- Ti-Rh-Ga compound Ti6Rh7Ga16 (Fm-3m): r2SCAN ωp 2.33 eV, root mean square (RMS) electron velocity on the Fermi surface 2.61 ×10⁵ m/s, ρλ 26.2 ×10⁻¹⁶ Ω m²
- barium iridium gold germanide Ba2IrAuGe (P4/nmm): r2SCAN ωp 1.83 eV, root mean square (RMS) electron velocity on the Fermi surface 2.34 ×10⁵ m/s, ρλ 39.5 ×10⁻¹⁶ Ω m²
- Ba-Pd-Zn compound Ba2PdZn2 (C2/m): r2SCAN ωp 2.84 eV, root mean square (RMS) electron velocity on the Fermi surface 3.94 ×10⁵ m/s, ρλ 25.5 ×10⁻¹⁶ Ω m², ωp,min 2.53 eV, max. plasma freq. 3.16 eV, electrical resistivity times electron mean free path (ρ·λ) for transport along the best axis 21.1 ×10⁻¹⁶ Ω m²
- Ga8Al3 (C2/m): r2SCAN ωp 10.88 eV, root mean square (RMS) electron velocity on the Fermi surface 14.5 ×10⁵ m/s, ρλ 6.34 ×10⁻¹⁶ Ω m², ωp,min 10.42 eV, max. plasma freq. 11.13 eV, electrical resistivity times electron mean free path (ρ·λ) for transport along the best axis 6.05 ×10⁻¹⁶ Ω m²
- zirconium boride Zr2B (R3m): r2SCAN ωp 3.22 eV, root mean square (RMS) electron velocity on the Fermi surface 3.40 ×10⁵ m/s, ρλ 17.9 ×10⁻¹⁶ Ω m², ωp,min 1.70 eV, max. plasma freq. 3.76 eV, electrical resistivity times electron mean free path (ρ·λ) for transport along the best axis 13.6 ×10⁻¹⁶ Ω m²
- Sc6CSe3S2 (C2/m): r2SCAN ωp 3.46 eV, root mean square (RMS) electron velocity on the Fermi surface 4.42 ×10⁵ m/s, ρλ 18.7 ×10⁻¹⁶ Ω m², ωp,min 2.69 eV, max. plasma freq. 3.80 eV, electrical resistivity times electron mean free path (ρ·λ) for transport along the best axis 15.4 ×10⁻¹⁶ Ω m²
- Mg-Zn compound Mg3Zn (Cmcm): r2SCAN ωp 6.18 eV, root mean square (RMS) electron velocity on the Fermi surface 9.18 ×10⁵ m/s, ρλ 12.6 ×10⁻¹⁶ Ω m², ωp,min 5.95 eV, max. plasma freq. 6.32 eV, electrical resistivity times electron mean free path (ρ·λ) for transport along the best axis 12.0 ×10⁻¹⁶ Ω m²
- Ta-V-Ni compound TaVNi (Imma): r2SCAN ωp 3.25 eV, root mean square (RMS) electron velocity on the Fermi surface 2.29 ×10⁵ m/s, ρλ 11.7 ×10⁻¹⁶ Ω m², ωp,min 2.76 eV, max. plasma freq. 3.53 eV, electrical resistivity times electron mean free path (ρ·λ) for transport along the best axis 9.71 ×10⁻¹⁶ Ω m²